First-principles data

Cs2AgPtCl5 in P4/mmm by DFT (LDA) -> magnetic moment per formula unit 0.00 μB
CaMnAsH in R-3m by DFT-r2SCAN -> magnetic moment 0.00 μB per formula unit
Fe2AlB2 MAB phase by revPBE -> net moment 2.64 μB/formula unit
CoGa2 in I4/mmm by DFT-r2SCAN -> magnetic moment per formula unit 0.00 μB